At the DFT (r2SCAN) level, P substituting for S (site 2 of 2) in Sc6Se2S3 (C2/m) (1 in 9) shows a substitution energy E_sub of 0.51 eV. According to DFT (r2SCAN), a Ce atom occupying a La lattice site in La1 Mg2 N4 Nb1 (Pmn21) (1 in 4) has a substitution energy E_sub of 0.09 eV. At the hybrid DFT (HSE06) level, a Pb atom occupying a Cd lattice site in zinc-blende cadmium selenide (F-43m) (1 in 16) shows a substitution energy E_sub of 1.02 eV. According to r2SCAN+SOC, Y substituting for Sr in Sr3Pt (P312) (1 in 18) (remark: doubtful: it includes the strain energy of another functional's geometry) has a substitution energy E_sub of 0.18 eV. According to r2SCAN-L, a Zn atom occupying a Si lattice site in Ni1 Si1 Ta1 (R-3m) (1 in 8) (remark: doubtful: it includes the strain energy of another functional's geometry) has a substitution energy E_sub of 0.84 eV. According to r2SCAN+SOC, a Br atom occupying a S lattice site (next to 1 Ga and 2 In) in Ga1 In1 S2 Se1 (Cm) (1 in 12) (remark: doubtful: it includes the strain energy of another functional's geometry) has a substitution energy E_sub of 1.47 eV. According to DFT (r2SCAN), Al substituting for Ge in BaRh3Ge2 (P6/mmm) (1 in 12) has a substitution energy E_sub of -0.09 eV. At the DFT (r2SCAN) level, a Zr atom occupying a Cu lattice site (next to 8 Cu) in β1-Cu3Al (Fm-3m) (1 in 24) (remark: doubtful) shows a substitution energy E_sub of 1.09 eV.